DFT results

| Crystal | Space group | Functional | RMS Fermi velocity [×10⁵ m/s] | Highest plasma frequency ω<sub>p</sub> in any direction [eV] |
|---|---|---|---|---|
| Ca<sub>2</sub>MgSr<sub>8</sub> | C2/m | DFT (r2SCAN) | 2.06 | 1.49 |